Simulation summary

[QSGW with the vertex] Sc2Te3 (scandium sesquitelluride) (R-3m): band gap by QSGW with the vertex = 1.34 eV, least direct gap by QSGW with the vertex = 2.04 eV
[QSGW with the vertex] ordered SnSe0.5S0.5 (Pmc21): band gap by QSGW with the vertex = 1.12 eV, least direct gap by QSGW with the vertex = 1.44 eV